Computed values

Crystal  Symmetry  Method  Hyperbolic bandwidth [eV]  Mean ε2 over 800–2500 nm (interband only, no Drude term)
Al2ZnAu2Y  P-3m1  r2SCAN meta-GGA  0.00  30
Cu5Pd5Ca2  Pmmm  r2SCAN meta-GGA  0.00  28
PdCu2Te2Se  C2/m  r2SCAN meta-GGA  0.04  30
ZnTe5  Cmmm  r2SCAN+rVV10  0.00  55
Ag2Mg3Ca  P63/mmc  r2SCAN meta-GGA  0.00  29
AlIr2YCa  Imm2  r2SCAN meta-GGA  0.00  29
Pd3Ca2As5  Ibam  r2SCAN meta-GGA  0.00  34
InLu2  P63/mmc  r2SCAN meta-GGA  0.00  25
Cr2LaC2  I4/mmm  r2SCAN meta-GGA  0.00  35
InZn3Sr4  Pmm2  r2SCAN meta-GGA  0.00  26
V3Nb2P2  C2/m  r2SCAN meta-GGA  0.00  47
La2SrSe3  P-3m1  r2SCAN+rVV10  0.51  11
Sn2AuNi2Sb2  R-3m  r2SCAN meta-GGA  0.00  38
La3IrPt2Zn3  P-62m  r2SCAN meta-GGA  0.00  44
In4MgY5  P4/mmm  r2SCAN meta-GGA  0.00  31
Ba2Ir3PdSb4  P-4m2  r2SCAN meta-GGA  0.00  34
CaMg2Au2In2  R-3m  r2SCAN meta-GGA  0.00  33
Ga2Ni5Si  I4/mmm  r2SCAN meta-GGA  0.00  49
Ca3Ag4Au4  Immm  r2SCAN meta-GGA  0.00  37
ZnCu3Y  I4mm  r2SCAN meta-GGA  0.00  45
CaScAu4Zn2  R-3m  r2SCAN meta-GGA  0.00  37
SnLa3  I4/mmm  r2SCAN meta-GGA  0.00  46
Zn2Ni2Sr  Fddd  r2SCAN meta-GGA  0.00  37
AlNiMgLa  Amm2  r2SCAN meta-GGA  0.00  35
Zn2Ni4Y3  C2/m  r2SCAN meta-GGA  0.00  39
Mg2NiAu4  I4/mmm  r2SCAN meta-GGA  0.00  55
Mg3Ni2Ir3B  P-62m  r2SCAN meta-GGA  0.00  39
Ag3ZnAl4  Immm  r2SCAN meta-GGA  0.00  43
Zn5Na  P6/mmm  r2SCAN meta-GGA  0.00  50
ordered La2ZnIn0.5Al0.5  R-3m  r2SCAN meta-GGA  0.00  39
ordered Ni3As0.5P0.5  Amm2  r2SCAN meta-GGA  0.00  34
Ga2PtNiLa  P4/nmm  r2SCAN meta-GGA  0.00  46